Computed values

We ran r2SCAN+rVV10 on Tl4PoO (#11) and found that its average partial charge on thallium by Bader partitioning is 0.45 e, its average partial charge on polonium by Bader partitioning is -0.63 e and its average partial charge on oxygen by Bader partitioning is -1.17 e.

We ran r²SCAN on YNi (Cmcm) and found that its average partial charge on yttrium by Bader partitioning is 1.50 e and its average partial charge on nickel by Bader partitioning is -1.50 e.

We ran r2SCAN+U+rVV10 on AgCuF5 (#12) and found that its average partial charge on silver by Bader partitioning is 1.34 e, its average partial charge on copper by Bader partitioning is 1.75 e and its average partial charge on fluorine by Bader partitioning is -0.62 e.

When Ir2Te2BrCl (#25) is calculated with r2SCAN+rVV10, the average partial charge on iridium by Bader partitioning is -0.03 e, the average partial charge on tellurium by Bader partitioning is 0.44 e, the average partial charge on bromine by Bader partitioning is -0.34 e and the average partial charge on chlorine by Bader partitioning is -0.49 e.

We ran r²SCAN on Y4CSeS2 (#10) and found that its average partial charge on yttrium by Bader partitioning is 1.78 e, its average partial charge on carbon by Bader partitioning is -2.39 e, its average partial charge on selenium by Bader partitioning is -1.54 e and its average partial charge on sulfur by Bader partitioning is -1.60 e.

When Co2SbAs (Pmmn) is calculated with r²SCAN, the average partial charge on cobalt by Bader partitioning is 0.02 e, the average partial charge on antimony by Bader partitioning is 0.21 e and the average partial charge on arsenic by Bader partitioning is -0.25 e.

When RbKSc2Br8 (#148) is calculated with r2SCAN+rVV10, the average partial charge on rubidium by Bader partitioning is 0.89 e, the average partial charge on potassium by Bader partitioning is 0.86 e, the average partial charge on scandium by Bader partitioning is 1.87 e and the average partial charge on bromine by Bader partitioning is -0.69 e.

When MgRuBi (#129) is calculated with r²SCAN, the average partial charge on magnesium by Bader partitioning is 1.56 e, the average partial charge on ruthenium by Bader partitioning is -1.08 e and the average partial charge on bismuth by Bader partitioning is -0.47 e.

When MgZr5Co6 (#71) is calculated with r²SCAN, the average partial charge on magnesium by Bader partitioning is 1.55 e, the average partial charge on zirconium by Bader partitioning is 1.37 e and the average partial charge on cobalt by Bader partitioning is -1.40 e.

When Cs4RbU3O12 (#229) is calculated with r²SCAN, the average partial charge on cesium by Bader partitioning is 0.86 e, the average partial charge on rubidium by Bader partitioning is 0.87 e, the average partial charge on uranium by Bader partitioning is 2.98 e and the average partial charge on oxygen by Bader partitioning is -1.10 e.

When La3RuAg (Pnma) is calculated with r²SCAN, the average partial charge on lanthanum by Bader partitioning is 1.08 e, the average partial charge on ruthenium by Bader partitioning is -1.82 e and the average partial charge on silver by Bader partitioning is -1.44 e.

When Y5Rh2 (C2/c) is calculated with r²SCAN, the average partial charge on yttrium by Bader partitioning is 1.18 e and the average partial charge on rhodium by Bader partitioning is -2.94 e.

When Y6Ag2Zn (#71) is calculated with r²SCAN, the average partial charge on yttrium by Bader partitioning is 1.03 e, the average partial charge on silver by Bader partitioning is -1.96 e and the average partial charge on zinc by Bader partitioning is -2.27 e.

We ran r2SCAN+rVV10 on NaSn(C2O4)F·H2O (#2) and found that its average partial charge on sodium by Bader partitioning is 0.90 e, its average partial charge on tin by Bader partitioning is 1.52 e, its average partial charge on hydrogen by Bader partitioning is 0.62 e, its average partial charge on carbon by Bader partitioning is 1.74 e, its average partial charge on oxygen by Bader partitioning is -1.27 e and its average partial charge on fluorine by Bader partitioning is -0.79 e.

When CaRh2PdB (P4/mmm) is calculated with r²SCAN, the average partial charge on calcium by Bader partitioning is 1.35 e, the average partial charge on rhodium by Bader partitioning is -0.45 e, the average partial charge on palladium by Bader partitioning is -0.40 e and the average partial charge on boron by Bader partitioning is -0.05 e.

When MoMn8Ru3 (#156) is calculated with r²SCAN, the average partial charge on molybdenum by Bader partitioning is 0.36 e, the average partial charge on manganese by Bader partitioning is 0.16 e and the average partial charge on ruthenium by Bader partitioning is -0.55 e.